Task: estimate the r²SCAN with HSE06 band edges result for an Er antisite on the Sn site in Er₃CuSnS₇ [#173] (remark: further charges may be stable).
Answer: unpaired electron count excluding 4f shells at charge 0 1 and unpaired electron count excluding 4f shells at charge -1 0.00